Computed values

When VBrCl [Pc] is calculated with r2SCAN+rVV10, the volume of the unit cell is 408.4 Å³ and the number of atoms in the cell is 18.

When Sn$_3$S$_5$Se [P3m1] is calculated with PET-MAD-S 1.6+D3(BJ) (machine-learned potential), the volume of the unit cell is 210.4 Å³ and the number of atoms in the cell is 9.

When NiZnCl$_6$ [R$\bar{3}$] is calculated with optB88-vdW, the volume of the unit cell (hexagonal axes, Z = 3) is 486.4 Å³ and the volume per atom is 20.27 Å³.

We ran MACE-MPA-0+D3(BJ) (machine-learned potential) on ordered In$_{1.5}$Ga$_{0.5}$O$_3$ [R3] and found that its volume of the unit cell (hexagonal axes) is 363.4 Å³ and its number of atoms in the cell is 30.

When SrCu$_4$As$_2$ [R$\bar{3}$m] is calculated with r²SCAN, the volume of the unit cell (hexagonal axes, Z = 3) is 352.2 Å³.

When SrPbCl$_2$F$_2$ [P4mm] is calculated with HSE06, the volume of the unit cell (Z = 1) is 122.1 Å³ and the volume per atom is 20.35 Å³.

We ran GGA-PBE on Co3Al2Fe [P-3m1] and found that its volume of the unit cell (6 atoms) is 69.32 Å³.

When ordered Ca$_{0.5}$Sr$_{0.5}$ZrO$_3$ [P4/mmm] is calculated with GGA-PBEsol, the volume of the unit cell (10 atoms) is 139.5 Å³.

We ran r²SCAN on Dy$_2$Rh$_3$Si$_5$ [Ibam] and found that its volume of the unit cell is 649.2 Å³ and its number of formula units Z is 4.

When Zr$_3$Mo$_4$ [I4/mmm] is calculated with r²SCAN, the volume of the unit cell (Z = 2) is 257.7 Å³ and the volume per atom is 18.41 Å³.

We ran HSE12s on CSi$_2$Ge$_2$ [Cm] and found that its volume of the unit cell (20 atoms) is 332.6 Å³.

When Ag$_2$CuAl [P4mm] is calculated with r²SCAN, the volume of the unit cell (4 atoms) is 60.51 Å³ and the volume per atom is 15.13 Å³.

When B$_4$N$_3$P [Pm] is calculated with r²SCAN, the volume of the unit cell (8 atoms) is 58.64 Å³.

When BaPbUCoO$_6$ [I$\bar{4}$m2] is calculated with r²SCAN (remark: doubtful), the volume of the unit cell is 285.6 Å³ and the number of formula units Z is 2.

We ran SevenNet-l3i5 (machine-learned potential) on La$_4$Cu$_2$LiZnSi$_4$ [Imm2] and found that its volume of the unit cell is 528.7 Å³, its number of atoms in the cell is 24 and its volume per atom is 22.03 Å³.

We ran r²SCAN on β-SnTe and found that its volume of the unit cell is 259.2 Å³ and its number of atoms in the cell is 8.

We ran WC on PbCl2 [P42/mnm] and found that its volume of the unit cell is 196.3 Å³ and its number of formula units Z is 2.

When Li$_5$MgAl$_3$TiF$_{20}$ [Cmm2] is calculated with r²SCAN, the volume of the unit cell is 598.2 Å³ and the number of formula units Z is 2.

We ran GGA-PBEsol on Ge2Si7C [Imm2] and found that its volume of the unit cell (Z = 2) is 367.6 Å³.

When W$_7$Cu [C2/m] is calculated with SevenNet-0 (machine-learned potential), the volume of the unit cell (16 atoms) is 251.9 Å³ and the volume per atom is 15.74 Å³.

When Cu3Au-type MnPd$_3$ is calculated with SevenNet-0 (machine-learned potential), the volume of the unit cell is 60.88 Å³ and the number of atoms in the cell is 4.

We ran HSE12s on Sr$_3$Ga [P4/mmm] and found that its volume of the unit cell is 170.7 Å³ and its number of formula units Z is 1.

We ran GGA-PBE on KNa [Pm-3m] and found that its volume of the unit cell is 107.3 Å³, its number of formula units Z is 1 and its volume per atom is 53.66 Å³.

We ran LDA on MgGaAl$_{14}$ [R$\bar{3}$m] and found that its volume of the unit cell (hexagonal axes, Z = 3) is 785.7 Å³.